Crystal  Space group  Case  Theory  n(ω→0) from DMFT
orthorhombic LaFeO3  Pnma  j: 1.3, double counting: following, bands: pbesol, kelvin: 600, wavelength: 633  PBEsol+DMFT at 600 K with J = 1.3 eV and no U on the anions, paramagnetic, at long wavelengths  2.13